First-principles data

## strontium hydride chloride (SrHCl) (P4/nmm)
r2SCAN, quasi-harmonic to first order, at constant pressure results
heat capacity at constant pressure at 300 K by r2SCAN: 57.0 J/(mol K)

## LuCoC2 (Amm2)
r2SCAN, quasi-harmonic to first order, at constant pressure, with the electrons' part, if any results
heat capacity at constant pressure at 300 K by r2SCAN: 75.2 J/(mol K)